DFT results

| Formula | Space group | Method | Volume of the conventional unit cell (28 atoms) [Å³] |
|---|---|---|---|
| orthorhombic scandium rhenium carbide Sc<sub>5</sub>Re<sub>2</sub>C<sub>7</sub> | #65 | r2SCAN meta-GGA | 341.0 |